r²SCAN, intrinsic part, bands filled at 300 K run on orthorhombic Pb2 Y1 in Cmcm, orthorhombic finished: r2SCAN SHC = 51 ħ/e S/cm, collinear spin Hall conductivity from r2SCAN with spins parallel to the spin current = 450 ħ/e S/cm
r²SCAN, intrinsic part, bands filled at 300 K run on cubic N3 Th1 W1 in Pm-3m, cubic finished: r2SCAN SHC = -173 ħ/e S/cm, collinear spin Hall conductivity from r2SCAN with spins parallel to the spin current = 0 ħ/e S/cm